{"formula": "zircon-type VHoO4", "xc": "r²SCAN+rVV10", "cell volume (Z = 4) [Å³]": 311.0}
{"formula": "LuLiC2O6", "sg": "R-3, rhombohedral", "xc": "rMS-RPBEl", "conventional cell volume (hexagonal axes) [Å³]": 335.0, "number of atoms in the cell": 30}